When Sc2AlGa3N6 (space group P2/m) is calculated with PET-OMat-S (machine-learned potential), the unit-cell volume is 122.8 Å³, the number of formula units Z is 1 and the volume per atom is 10.23 Å³.
When cubic Pb3Bi (space group Pm-3m) is calculated with r2SCAN+rVV10, the conventional cell volume (4 atoms) is 123.4 Å³ and the volume per atom is 30.85 Å³.
We ran PBE+U on EuSmPt2Ge2 (space group Pmmn) and found that its unit cell volume (24 atoms) is 512.2 Å³.
We ran DFT-PBEsol on KLaTe2 (space group R-3m) and found that its unit cell volume (hexagonal axes) is 452.2 Å³, its number of atoms in the cell is 12 and its volume per atom is 37.68 Å³.
We ran AFQMC on zinc-blende indium monophosphide (space group F-43m) and found that its conventional cell volume is 201.9 Å³ and its number of formula units Z is 4.
When LiNi4Ga3Rh4O16 (space group P-4m2) is calculated with DFT-r2SCAN, the unit-cell volume (28 atoms) is 290.9 Å³.
We ran DFT-r2SCAN on LiCoSe (space group Pmma) and found that its conventional cell volume (Z = 4) is 186.6 Å³.
We ran DFT (LDA) on monoclinic Sc4AlGa3 (space group Cm) and found that its unit cell volume is 295.7 Å³ and its number of formula units Z is 2.
When tetragonal SrCu2SiAs (space group I4mm) is calculated with SG4, the unit cell volume (Z = 2) is 173.9 Å³.
When monoclinic C13H14Cl2N4OZn (space group P2/c) is calculated with r2SCAN+rVV10, the volume of the conventional unit cell (Z = 2) is 703.5 Å³.
We ran SevenNet-l3i5+D3(BJ) (machine-learned potential) on cubic Ti4CoIr3As4 (space group P-43m) and found that its unit-cell volume (12 atoms) is 200.4 Å³ and its volume per atom is 16.70 Å³.
When zircon-type ScVO4 (space group I41/amd) is calculated with DFT-r2SCAN, the unit cell volume (Z = 4) is 281.2 Å³.
We ran DFT-HSE06 on CGeSi6 (space group Cm) and found that its unit cell volume is 279.6 Å³ and its number of atoms in the cell is 16.
When monoclinic LaAlSe2 (space group Cm) is calculated with DFT-r2SCAN, the volume of the conventional unit cell is 402.6 Å³ and the number of formula units Z is 4.
When monoclinic Mo3As5 (space group C2/m) is calculated with r2SCAN+rVV10, the cell volume V is 1701 Å³ and the number of formula units Z is 12.
We ran DFT-PBE on tetragonal ordered La2Mg0.5Zn2.5 (space group P4/m) and found that its unit cell volume (10 atoms) is 261.1 Å³.
When Ag2In (space group C2/c) is calculated with SOGGA11, the unit cell volume (12 atoms) is 243.4 Å³.
When rhombohedral PbGe3O8 (space group R-3) is calculated with MACE-MPA-0 (machine-learned potential), the unit cell volume (hexagonal axes) is 362.3 Å³ and the number of atoms in the cell is 36.
When rhombohedral CaLi4Sb2 (space group R-3m) is calculated with SevenNet-0 (machine-learned potential), the volume of the conventional unit cell (hexagonal axes) is 461.3 Å³ and the number of atoms in the cell is 21.
We ran vdW-DF-cx on B1 beryllium telluride and found that its unit cell volume is 152.8 Å³ and its number of formula units Z is 4.
We ran DFT-r2SCAN on rock-salt thorium nitride (space group Fm-3m) and found that its unit cell volume (8 atoms) is 138.2 Å³ and its volume per atom is 17.27 Å³.
When CsHPO3F (space group P-1) is calculated with DFT-r2SCAN, the volume of the conventional unit cell is 227.9 Å³, the number of atoms in the cell is 14 and the volume per atom is 16.28 Å³.
We ran DFT-PBEsol on orthorhombic SrLa2Al2 (space group Cmmm) and found that its unit cell volume is 329.8 Å³ and its number of formula units Z is 2.
When monoclinic TlAuI2 (space group C2/m) is calculated with DFT-HSE06, the unit-cell volume is 364.3 Å³ and the number of formula units Z is 2.